Within hybrid DFT (HSE06), Se<sub>O</sub> in ZrO<sub>2</sub> glass (remark: this method missed its lab check; a learned potential made the glass) is found to have a standard deviation of the vertical +2 → +1 trap level above the valence band edge, taken over sites of 0.22 eV, a standard deviation of the vertical +1 → +2 trap level above the valence band edge, taken over sites of 0.18 eV, a standard deviation of the vertical +1 → 0 trap level above the valence band edge, taken over sites of 0.34 eV and a standard deviation of the vertical 0 → +1 trap level above the valence band edge, taken over sites of 0.34 eV.